Calculated properties

orthorhombic Sr2Zr2Se3Te3 (Amm2) by PBEsol -> cell volume V (20 atoms) 593.6 Å³
orthorhombic GaOF (Pmmn) by optB86b-vdW -> cell volume V 66.78 Å³, number of atoms in the cell 6
cubic molybdenum carbide MoC (Pm-3m) by r2SCAN -> cell volume V (6 atoms) 74.04 Å³
rhombohedral Co-Fe compound CoFe (R-3m) by PBEsol -> cell volume V (hexagonal axes) 64.07 Å³, number of atoms in the cell 6
tetragonal gallium aluminum antimonide GaAlSb2 (P-4m2) by PBE -> cell volume V 120.5 Å³, number of formula units Z 1, volume per atom 30.13 Å³
Gd2UHfN4 (R3m) by r2SCAN -> cell volume V (hexagonal axes, Z = 3) 338.6 Å³
rhombohedral Bi3ScSe3Te3 (R3m) by r2SCAN+D3(BJ) -> cell volume V (hexagonal axes, 30 atoms) 922.3 Å³
cubic Au (Im-3m) by PBEsol -> cell volume V 34.02 Å³, number of atoms in the cell 2
orthorhombic hafnium manganese nitride Hf3MnN (Cmcm) by r2SCAN -> cell volume V 310.4 Å³, number of atoms in the cell 20, volume per atom 15.52 Å³
Y3Mg4Ga4 (Immm) by PBE -> cell volume V (Z = 2) 485.8 Å³
WVAs2Cl2 (P-6m2) by PBE+D3(BJ) -> cell volume V (6 atoms) 104.1 Å³
LaYC4 (Cmmm) by WC -> cell volume V (12 atoms) 181.6 Å³, volume per atom 15.13 Å³
tetragonal Zr-Ir-Cu compound Zr4IrCu (I422) by r2SCAN -> cell volume V (12 atoms) 233.5 Å³, volume per atom 19.46 Å³
hexagonal Li-Al compound Li3Al2 (P6_3/mmc) by r2SCAN+rVV10 -> cell volume V (Z = 2) 182.2 Å³
monoclinic rubidium indium sulfide RbIn3S5 (P2/m) by r2SCAN+rVV10 -> cell volume V (27 atoms) 662.3 Å³
NiTe2 (Pa-3) by r2SCAN -> cell volume V 270.7 Å³, number of formula units Z 4
monoclinic Sr2Sb2O4BrCl (Pm) by r2SCAN -> cell volume V (10 atoms) 219.7 Å³, volume per atom 21.97 Å³
cubic Nb3Sn by PBEsol -> cell volume V 145.2 Å³, number of formula units Z 2
rhombohedral MgLu2SiO6 (R-3) by MACE-MPA-0 (machine-learned potential) -> cell volume V (hexagonal axes) 314.2 Å³, number of formula units Z 3
trigonal Ti8Sn4ON3 (P-3m1) by r2SCAN -> cell volume V 231.7 Å³, number of formula units Z 1
orthorhombic CuAsTe (Pnma) by BEEF-vdW -> cell volume V 315.1 Å³, number of atoms in the cell 12, volume per atom 26.26 Å³
Zn2SSe (P3m1) by Stillinger-Weber (force field) -> cell volume V 170.6 Å³, number of atoms in the cell 8
beta-Co by r2SCAN -> cell volume V 43.39 Å³, number of atoms in the cell 4, volume per atom 10.85 Å³
PdPtSi4 (Fdd2) by HISS -> cell volume V 746.8 Å³, number of atoms in the cell 48, volume per atom 15.56 Å³
orthorhombic strontium nickel copper phosphide Sr2NiCuP2 (Amm2) by r2SCAN -> cell volume V (Z = 2) 243.0 Å³
Zr4SiGe3Te2Se2 (Fmm2) by r2SCAN -> cell volume V 1023 Å³, number of formula units Z 4
MgFeP2O7 (P-1) by r2SCAN+U -> cell volume V 242.2 Å³, number of atoms in the cell 22, volume per atom 11.01 Å³
KPuBr6 (R-3) by r2SCAN+U -> cell volume V (hexagonal axes, 24 atoms) 908.9 Å³, volume per atom 37.87 Å³
orthorhombic Zr3Si3N8 (Imm2) by PBE -> cell volume V 333.8 Å³, number of atoms in the cell 28, volume per atom 11.92 Å³
rhombohedral Pd-Ni compound PdNi (R-3m) by SevenNet-0 (machine-learned potential) -> cell volume V (hexagonal axes, Z = 3) 80.65 Å³
hexagonal lutetium silicide Lu5Si3 (P6_3/mcm) by r2SCAN -> cell volume V 355.8 Å³, number of atoms in the cell 16
monoclinic Mn4(PO4)3 (Cc) by r2SCAN+U -> cell volume V 899.8 Å³, number of formula units Z 4